First-principles data

| Formula | Space group | Method | Result |
|---|---|---|---|
| Ag1 Bi1 Se4 Si1 | P1 | r²SCAN | unit cell volume (21 atoms) 586.6 Å³; volume per atom 27.93 Å³ |
| BeZn3S4 | P-43m | BEEF-vdW | volume of the unit cell (8 atoms) 150.8 Å³ |
| chalcopyrite silver thiogallate | I-42d | r²SCAN | unit cell volume (16 atoms) 344.3 Å³; volume per atom 21.52 Å³ |
| C5 Hf1 Zr4 | I4/mmm | r²SCAN | volume of the unit cell 259.1 Å³; number of formula units Z 2 |
| ordered In0.25Al0.75P | R3m | GFN1-xTB (tight binding) | conventional cell volume (hexagonal axes) 545.2 Å³; number of atoms in the cell 24; volume per atom 22.72 Å³ |
| Na1 S3 Ta1 | Amm2 | PBEsol | volume of the unit cell 220.3 Å³; number of atoms in the cell 10 |
| V | Im-3m | MEAM (force field) | conventional cell volume (2 atoms) 27.85 Å³ |
| Mo1 N3 Nb2 | P-3m1 | PBE | conventional cell volume (Z = 1) 63.20 Å³; volume per atom 10.53 Å³ |
| N6 Nb5 | P63/mcm | PBEsol | unit cell volume (Z = 2) 239.4 Å³ |
| CdZn4Te5 | I-4m2 | r²SCAN | unit cell volume 596.5 Å³; number of formula units Z 2 |
| V3RuIr6 | P21/m | r²SCAN | cell volume (Z = 2) 275.4 Å³ |
| Ba1 Ge2 Mg2 | I4/mmm | HSE03+SOC | volume of the unit cell 248.2 Å³; number of atoms in the cell 10 |
| In5 La6 Mg1 | Cmmm | r²SCAN | unit-cell volume 747.1 Å³; number of formula units Z 2 |
| K3NbF8 | P63mc | r²SCAN | volume of the conventional unit cell (24 atoms) 365.3 Å³ |
| Ag1 Cu2 Na3 O6 | Pmmm | r2SCAN+rVV10 | unit-cell volume (Z = 1) 140.2 Å³ |
| As1 N2 P1 V4 | P-6m2 | PET-OMat-S (machine-learned potential) | unit-cell volume 91.77 Å³; number of atoms in the cell 8; volume per atom 11.47 Å³ |